* GeLaNi (#187): DFT-r2SCAN formation energy from the elements -0.7 eV per atom
* LaPdPtZn (#160): DFT-r2SCAN formation energy from the elements -0.9 eV per atom